Within r2SCAN+rVV10, Sr5Ta6O20 (Cm) is found to have a M_tot per f.u. of 0.00 Bohr magnetons.
TlAgSe (Pnma) was studied in vdW-DF-cx, where its net magnetic moment equals 0.00 μB/formula unit.
Within PBE, CdCrO4 (I41/amd) is found to have a M_tot per f.u. of 0.00 Bohr magnetons.
Within r²SCAN, Mn3Cr(PO4)6 (R3) is found to have a total magnetic moment of 3.00 μB/formula unit.
Within r²SCAN, HfW2Mn9 (R-3m) is found to have a total magnetic moment of 0.00 μB per formula unit.
Within r2SCAN+U, Cs3CoFe3O8 (P1) is found to have a magnetic moment of 0.00 μB per formula unit.
Within HSE03, TiCr2MnO8 (Cm) (remark: another spin order may be lower) is found to have a total spin moment of 7.00 μB per formula unit.
Cu6Ge (R-3m) was studied in r²SCAN, where its total spin moment equals 0.00 μB/formula unit.
MoSbF6 (R-3) was studied in MGGAC (remark: another spin order may be lower), where its magnetic moment equals 3.00 μB/formula unit.
Within r2SCAN+rVV10, Re3NCl6 (P-1) is found to have a net moment of 0.00 μB/formula unit.
Within r²SCAN, ScMgGa2 (P4/mmm) is found to have a total spin moment per formula unit of 0.00 μB.
In10RhS10 (Pbam) was studied in r2SCAN+rVV10, where its total spin moment equals 0.98 μB per formula unit.